Computed values

When Au substituting for Pd in Pd2AgSn in P4/mmm (1 in 16) is calculated with PBEsol, the cell parameter a is 4.189 Å, the unit-cell edge length c is 3.754 Å, the average of the 12 shortest interatomic distances from the doping site is 2.882 Å and the relative change in mean atomic volume is 0.774 %.

We ran PBEsol on LiLu2RuO6 in P21/c and found that its V/N is 10.7 A^3/atom.